DFT results

SmThB4C4 [P4/m] by r2SCAN (remark: 4f moments left out) → magnetic moment per formula unit 0.00 μB
AlIrO₃ [P2₁/c] by r2SCAN (remark: the magnetic order is undecided) → net moment 0.00 μB/formula unit
Eu₂BiAs [P6₃/mmc] by r2SCAN → magnetic moment 0.00 μB per formula unit
Hg₂MnTe₃ [Imm2] by r2SCAN → magnetic moment 0.00 μB per formula unit
Y₄Sn₂N [I4/mmm] by r2SCAN → net magnetic moment 0.59 μB/formula unit
Ba2CoO3 [Immm] by HSE06 (remark: other calculations of this phase find no net moment) → total spin moment 1.00 μB/formula unit
Ti₂O₃S [Cm] by r2SCAN → net magnetic moment per f.u. 0.00 Bohr magnetons
Sr₃HfFe₂O₉ [P3̄m1] by PBEsol+U → magnetic moment 8.01 μB/formula unit
2H-BaCoO3 [P63/mmc] by r2SCAN+U → net moment 1.0 μB/formula unit
Cr₄CdSb₃O₁₂ [Im3̄] by r2SCAN (remark: another spin order may be lower) → total magnetic moment per formula unit 11.0 μB
TiCo₂Ni [P4/mmm] by r2SCAN-L → magnetic moment 1.79 μB/formula unit
ScVC₂ [R3̄m] by r2SCAN → total magnetic moment 0.00 μB/formula unit